Computed values

S₂Sc₃Se₂ (C2/m) was studied in r²SCAN, where its softest optical mode frequency at q = 0 (negative if unstable) equals 103.4 1/cm.
intermetallic MgHfGa₂ (P4/mmm) was studied in vdW-DF-C09, where its softest optical mode frequency at q = 0 (negative if unstable) equals 115.0 1/cm.
AgAu₄Ba₂MgZn₄ (C2/m) was studied in r²SCAN, where its softest optical mode frequency at q = 0 (negative if unstable) equals 43.01 1/cm.
Within r²SCAN, intermetallic Au₃In (Pmmn) (-2% uniaxial deformation along [001]) is found to have a softest optical mode frequency at q = 0 (negative if unstable) of 45.06 1/cm.
Al₃As₅B₂ (R3m) (biaxial ε_∥ = +2.4%, (101̄0) plane) was studied in r²SCAN, where its softest optical mode frequency at q = 0 (negative if unstable) equals 58.07 1/cm.
C₂GaGeV₄ (P6̄m2) was studied in r²SCAN, where its softest optical mode frequency at q = 0 (negative if unstable) equals 106.0 1/cm.
Within r2SCAN+D3(BJ), antifluorite lithium telluride (Fm3̄m) (biaxial ε_∥ = -1%, (001) plane) is found to have a softest optical mode frequency at q = 0 (negative if unstable) of 272.6 1/cm, a mean clamped-ion dielectric constant of 4.624, a long-wavelength refractive index n_∞ averaged over polarisation directions of 2.150 and a n_e − n_o of 0.008.
Within r²SCAN, Mg₂Cd₂HgTe₅ (magnesium cadmium mercury telluride) (R3m) (P = 4.5 GPa) is found to have a softest optical mode frequency at q = 0 (negative if unstable) of 13.19 1/cm.